Calculated properties

DFT-HSE06 run on AsPrS (Pnma), electron transport finished: highest power factor over relaxation time (300 K) = 12 ×10¹⁰ W/(m K² s), highest power factor over relaxation time (600 K) = 25 ×10¹⁰ W/(m K² s), highest power factor over relaxation time (900 K) = 49 ×10¹⁰ W/(m K² s)
DD-RSH-CAM run on Bi2I2STe (P3m1) finished: calculated smallest direct gap = 1.841 eV
PET-OMat-S (machine-learned potential) run on N6Nb4TaZr (P3m1), neutral niobium-site vacancy (site 2 of 4), relative to the pure elements, supercell of 48 atoms finished: formation energy = 1.29 eV
r2SCAN+rVV10 run on RbS2Sb (P-1) finished: bulk over shear modulus = 1.80, longitudinal sound speed = 3.12 km/s, transverse sound speed = 1.77 km/s, mean sound speed = 1.96 km/s, Debye temperature = 190 K, minimum lattice thermal conductivity = 0.39 W/(m K)
r2SCAN with HSE06 band edges run on ordered ZnSe0.8S0.2 (R3m), selenium antisite on the zinc site, Wyckoff site 3a, x = 0, y = 0, z = 0.6 finished: zero phonon line (hole capture at charge -2) = 1.64 eV, relaxation energy (hole capture at charge -2) = 0.75 eV, emission peak if radiative (hole capture at charge -2) = 0.89 eV, emission width at 300 K (hole capture at charge -2) = 0.47 eV
DFT (LDA) run on Pb2Se2SnTe (P3m1) finished: formation energy = -0.44 eV/atom
r2SCAN+U run on Al4CoO8Zn (F-43m) finished: Neel temperature = 1.9 K, mean field temperature = 5.9 K, Curie Weiss temperature = -18 K
r2SCAN+U run on (11-20) LiNbO3-type zinc metatitanate surface (remark: with the H2O split) finished: adsorption energy of H2O on a metal or metalloid ion = -1.32 eV, adsorption energy of H2O on a metal or metalloid ion less that of NH3 = 0.10 eV
MACE-MPA-0+D3(BJ) (machine-learned potential) run on Cd5MgTe7Zn (R3m), chlorine on the tellurium site (site 5 of 7), site fraction 1/21 finished: substitution energy = -0.52 eV
DFT-r2SCAN run on Eu2(CO3)2(C2O4)·2H2O (Amm2) finished: cohesive energy = 5.31 eV/atom, density = 3.08 g/cm³
DFT-r2SCAN run on S4SeTeZn6 (Cm) finished: lowest optical phonon at the zone centre (negative if imaginary) = 61.20 cm⁻¹, mean electronic relative permittivity = 5.981, long-wavelength refractive index (mean over directions) = 2.446
DFT-r2SCAN run on Co4Ga3Ge (P4/mmm) finished: plasma frequency = 4.46 eV, rms Fermi velocity = 5.17 ×10⁵ m/s, resistivity times mean free path = 13.3 ×10⁻¹⁶ Ω m², lowest plasma frequency = 2.92 eV, highest plasma frequency = 5.06 eV, resistivity times mean free path along best axis = 10.4 ×10⁻¹⁶ Ω m²
DFT-r2SCAN run on La2Ni3CuP4 (P-4m2) finished: mean interband ε2 from 800 to 2500 nm = 29
DFT-r2SCAN run on Ca4GeO20Si3Ti4 (P1) (remark: signs depend on the cell's orientation) finished: ions' part of the Pockels coefficient (r22) = -30.7 pm/V, ions' part of the Pockels coefficient (r21) = 15.6 pm/V, ions' part of the Pockels coefficient (r62) = 11.7 pm/V, ions' part of the Pockels coefficient (r12) = -11.1 pm/V, ions' part of the Pockels coefficient (r61) = -6.45 pm/V, ions' part of the Pockels coefficient (r11) = 6.24 pm/V
r2SCAN+rVV10 run on Sb2AsTe (P-3m1) finished: magnetic moment = 0.00 μB/atom
DFT-r2SCAN run on NaMg4(AsO4)3 (I-42d) finished: hole mass (in the ab plane) = 7.6 m_e
DFT-r2SCAN run on B4Ca2IrRh4 (Fmmm) finished: volume = 13.6 Å³/atom
DFT-r2SCAN run on InS6Sc3 (R3) finished: strongest Raman line = 324 cm-1, strongest Raman line percent of area = 16, strongest Raman line efficiency = 600 ×10⁻⁹ per cm per sr, total Raman efficiency = 3900 ×10⁻⁹ per cm per sr, mean electronic permittivity = 7.56
DFT-r2SCAN run on Au10Ge2Sr (Fmmm) finished: volume = 19.5 Å³/atom
DFT-PBEsol run on Fe9Ge (C2/m), under an applied pressure of 20 GPa finished: volume = 10.2 Å³/atom
r2SCAN+SOC run on Ba4Bi2O (I4mm) (remark: The undoped crystal's own electrons and holes change the coefficient by 10 μV/K or more up to 10¹⁸ per cm³ at 600 K and up to 10¹⁹ at 900 K, and the second set's often at heavier doping and lower temperature too. Those values hang on the gap, and on giving electrons and holes the same relaxation time. r2SCAN usually makes a gap too narrow. HSE06 gives these bands a gap of 0.49 eV) finished: undoped conductivity over relaxation time (300 K) = 0.00078 ×10¹⁸ per Ω m s, undoped conductivity over relaxation time (600 K) = 0.073 ×10¹⁸ per Ω m s, undoped conductivity over relaxation time (900 K) = 0.42 ×10¹⁸ per Ω m s
DFT-r2SCAN run on Al2MoRh3 (P4/mmm) finished: shear modulus = 138 GPa, Young's modulus = 348 GPa, Poisson ratio = 0.26, density = 9.32 g/cm³, hydrostatic bulk modulus = 241 GPa, universal anisotropy index = 0.16
r2SCAN+SOC run on BaO8TiV2 (C2/m), holes finished: highest power factor over relaxation time (300 K) = 9.4 ×10¹⁰ W/(m K² s), highest power factor over relaxation time (600 K) = 16 ×10¹⁰ W/(m K² s), highest power factor over relaxation time (900 K) = 20 ×10¹⁰ W/(m K² s)
DFT-HSE06 run on dicobalt boride (I4/mcm), -0.8% (001) biaxial strain finished: lowest optical phonon at the zone centre (negative if imaginary) = -510.9 cm⁻¹
DFT-PBEsol run on Al3Mo2Ru (P6_3/mmc) finished: bulk modulus = 194 GPa
DFT-HSE06 run on BaGaZn (C2/m) (remark: doubtful: it relaxed to a cell whose proportions differ from the given one's by over 8%) finished: formation energy = -0.34 eV/atom
DFT-HSE06 run on LiLaTiO4 (P4/nmm) finished: calculated least direct gap = 4.14 eV, calculated band gap with spin-orbit coupling = 4.03 eV
DFT-r2SCAN run on Naples yellow (Ima2) finished: electron mass (along b) = 0.84 m_e, electron mass (along c) = 0.85 m_e, electron mass (along a) = 0.88 m_e
r2SCAN+U run on Cr2MoO6V (R3) finished: effective density of valence states at 300 K = 1e+21 per cm³, distance to the next valence band of its spin = 0.02 eV, distance to the valence top of the other spin = 1.10 eV
DFT-r2SCAN run on B6Sc2Y (P6/mmm) finished: nearest neighbours (B–B) = 1.78 Å, nearest neighbours (Sc–B) = 2.59 Å, nearest neighbours (Y–B) = 2.62 Å
DFT-r2SCAN run on Ca2LaRh2 (Immm) finished: mean Bader charge (Ca) = 1.29 e, mean Bader charge (La) = 0.94 e, mean Bader charge (Rh) = -1.76 e
DFT-r2SCAN run on RuTa3W2 (P4/mmm) finished: bulk modulus = 265 GPa